First-principles data

crystal, space group, functional, DOS at the Fermi level [per eV per atom]
PbCr₅S₈, C2/m, r²SCAN, 0.22
La₂Pt₂Bi, P4/mbm, r²SCAN+rVV10, 0.51
LaVSb3, Pbcm, r²SCAN+rVV10, 0.40
CaScAu₄Ga₂, R-3m, r²SCAN, 0.38
W₃O₇F, Cmmm, r²SCAN+U, 0.11
manganese aluminum (MnAl), Pmma, r²SCAN, 0.40
PdIrSe₄, P2/m, r²SCAN+rVV10, 0.28
VFeP, Pnma, r²SCAN, 0.24